Computed values

Formula; Space group; Functional; Shear modulus [GPa]; Young's modulus of elasticity [GPa]; Poisson's ratio ν; Theoretical density [g/cm3]; Bulk modulus of elasticity [GPa]; A^U
La2Pd2SbAs; P-6m2; r²SCAN; 34.9; 92.7; 0.33; 7.91; 86.3; 0.20